First-principles data

BaAg4F12 (Im-3m) by r²SCAN → single-crystal elastic constant C11 146 GPa, single-crystal elastic constant C12 45.9 GPa, single-crystal elastic constant C44 17.6 GPa
Fe2SeS3 (Pm) by r²SCAN → r2SCAN-calculated gap in the absence of spin-orbit effects 1.08 eV